Simulation summary

CaBi2 (Cmcm) by r²SCAN+rVV10 → cell volume (12 atoms) 366.6 Å³, volume per atom 30.55 Å³
Al3CuP2Se2 (P-4m2) by vdW-DF-cx → unit cell volume 172.2 Å³, number of formula units Z 1
Rh2CoZrTi2 (I4mm) by GGA-PBEsol → volume of the conventional unit cell (24 atoms) 354.6 Å³
GaZnAgS3 (Cm) by r²SCAN+rVV10 → conventional cell volume (12 atoms) 247.1 Å³
NbV2TiS8 (Pm) by GGA-PBEsol → unit cell volume (Z = 1) 216.6 Å³, volume per atom 18.05 Å³
fcc cobalt metal by SevenNet-l3i5 (machine-learned potential) → unit cell volume 43.74 Å³, number of atoms in the cell 4
B1 common salt by r²SCAN+rVV10 → unit-cell volume (Z = 4) 171.1 Å³, volume per atom 21.39 Å³
B2 ZnYb by TPSS → unit cell volume 43.22 Å³, number of atoms in the cell 2
cubic perovskite lead metastannate by PBE+rVV10L → unit cell volume 69.39 Å³, number of formula units Z 1
α-stannous sulfide by r²SCAN → cell volume (Z = 4) 204.5 Å³
InLaCaLi4Te2 (P4/nmm) by r²SCAN → unit cell volume (18 atoms) 491.8 Å³
Zn3HgCdS5 (R3m) by PET-OMat-S (machine-learned potential) → volume of the conventional unit cell (hexagonal axes) 678.7 Å³, number of atoms in the cell 30
MoZrN2 (R-3m) by GGA-PBEsol → unit cell volume (hexagonal axes, 12 atoms) 129.3 Å³
Ta2Ti4C3N3 (P3m1) by MACE-MPA-0 (machine-learned potential) → volume of the unit cell 122.6 Å³, number of atoms in the cell 12
AlTa (Cmmm) by GGA-PBE → cell volume 67.33 Å³, number of formula units Z 2
WCeNa2N4 (Pmn2_1) by r²SCAN → volume of the unit cell 255.4 Å³, number of atoms in the cell 16
Pd5NiMg6 (Cmmm) by r²SCAN → unit cell volume 368.9 Å³, number of atoms in the cell 24, volume per atom 15.37 Å³
Al2AsN (Cm) by GGA-PBEsol → volume of the unit cell 249.0 Å³, number of formula units Z 4
Li2ICl (P4/mmm) by GGA-PBEsol → unit cell volume 86.66 Å³, number of formula units Z 1
Ge4AsTe5 (Imm2) by r²SCAN+rVV10 → conventional cell volume 1065 Å³, number of atoms in the cell 40
Pt2Ni2W (C2/m) by PET-OMat-S (machine-learned potential) → volume of the unit cell (Z = 2) 137.2 Å³
TiOI2 (Imm2) by HSE06+D3 → volume of the unit cell (8 atoms) 200.3 Å³
La3HfGe2As3 (P63/mcm) by r²SCAN → conventional cell volume (Z = 2) 435.1 Å³
Ti3Hf (P-6m2) by GGA-PBEsol → cell volume V 72.17 Å³, number of formula units Z 1, volume per atom 18.04 Å³